compound & space group & case & theory & remark & total energy with respect to the ferromagnetically initialized calculation [meV per Cr atom] \\
\hline
CrAl4 & I4/m & spins alternating (001) planes & hybrid DFT (HSE06) & doubtful: it includes the strain energy of another functional's geometry & -504.4 \\
CrMgRbCsH$_{6}$ & P3m1 & spins alternating (10-11) planes & hybrid DFT (HSE06) & doubtful: it includes the strain energy of another functional's geometry & -3.89 \\